| Compound | Space group | System | Functional | Remark | Result |
|---|---|---|---|---|---|
| PtSc6As2 | P-62m, No. 189 | - | r²SCAN | - | DOS at the Fermi level 0.65 per eV per atom |
| BN | F-43m | C on B's site next to S on N's site | HSE | C_B–S_N(0) can rearrange into a lower defect; C_B–S_N can rearrange into a lower defect | binding energy of the complex for neutral pair from neutral constituents (> 0 is attractive) 2.31 eV |
| Zn3Y | Pm-3m, No. 221 | - | GGA-PBEsol | - | volumetric mass density 6.435 g/cm³; mean NN distance 2.963 Å; lattice parameter along the a axis 4.190 Å; mean bond length between the Zn site and its 12 nearest neighbours 2.963 Å |
| TiLaTlS4 | P21/m, No. 11 | - | r2SCAN+rVV10 | - | electric field gradient (EFG) V_zz at titanium nuclei -3.69 ×10²¹ V/m²; electric field gradient asymmetry η at the titanium nucleus 0.10; magnitude of the Ti quadrupole coupling constant 22.0 MHz; maximum titanium nuclear quadrupole resonance (NQR) frequency 4.71 MHz |